DFT results

Cs4Pa3UO12 (Im-3m, #229) was studied in r2SCAN shifted to the HSE06 gap, where its photon energy hν at the 10 per micron onset of direct absorption equals 5.84 eV, its direct optical absorption coefficient α at λ = 589 nm equals 0.00 per μm and its ideal PCE at 0.5 μm absorber thickness (direct transitions only) equals 0.0 %.
KTaS5 (P21/c, #14) was studied in r2SCAN, where its band gap pressure coefficient equals -58.3 meV/GPa, its theoretical change in band gap per unit volumetric strain equals 1.02 eV, its theoretical dE_g^dir/d ln V equals 0.55 eV and its K equals 17.5 GPa.
Within HSE06, La2ZnO4 (C2/m, #12) is found to have an electronic part of the relative permittivity (εel) of 3.66, an index of refraction of 1.91, a linear birefringence of 0.047, an electronic zero-frequency reflectivity R(0) of 0.098 and an electronic dipole polarizability of 13.2 Å³ per formula unit.
Hf4Ni2Ga5 (P2/m, #10) was studied in r2SCAN, where its mean atoms-in-molecules (AIM) basin volume for Hf equals 14.6 Å3, its mean atoms-in-molecules (AIM) basin volume for Ni equals 15.5 Å3 and its mean atoms-in-molecules (AIM) basin volume for Ga equals 19.1 Å3.